First-principles data

We ran G0W0@r2SCAN on CuSi2 in Fm-3m and found that its G0W0 electron lifetime at 2 eV is 11.5 fs, its mean free path for inelastic scattering of 2 eV electrons at the G0W0 level is 15.1 nm, its mean free path for inelastic scattering of 5 eV electrons at the G0W0 level is 3.7 nm, its τh at 2 eV (G₀W₀) is 13.7 fs and its hot-hole inelastic mean free path λh at 2 eV from one-shot GW is 13.2 nm.

We ran G0W0@r2SCAN on Ti4ZnIn3 in P4/mmm and found that its G0W0 electron lifetime at 2 eV is 3.6 fs, its mean free path for inelastic scattering of 2 eV electrons at the G0W0 level is 0.7 nm, its mean free path for inelastic scattering of 5 eV electrons at the G0W0 level is 0.5 nm, its τh at 2 eV (G₀W₀) is 4.8 fs and its hot-hole inelastic mean free path λh at 2 eV from one-shot GW is 2.1 nm.

We ran G0W0@r2SCAN on YTlSn in I4_1/amd and found that its G0W0 electron lifetime at 2 eV is 9.8 fs, its mean free path for inelastic scattering of 2 eV electrons at the G0W0 level is 4.3 nm, its mean free path for inelastic scattering of 5 eV electrons at the G0W0 level is 0.8 nm, its τh at 2 eV (G₀W₀) is 8.4 fs and its hot-hole inelastic mean free path λh at 2 eV from one-shot GW is 3.9 nm.

When Ta5ZnGe2 in I4/mcm (start: r²SCAN) is calculated with G0W0@r2SCAN, the G0W0 electron lifetime at 2 eV is 12.5 fs, the mean free path for inelastic scattering of 2 eV electrons at the G0W0 level is 4.8 nm, the τh at 2 eV (G₀W₀) is 6.3 fs, the hot-hole inelastic mean free path λh at 2 eV from one-shot GW is 1.1 nm and the mean free path for inelastic scattering of 5 eV electrons at the G0W0 level is 0.6 nm.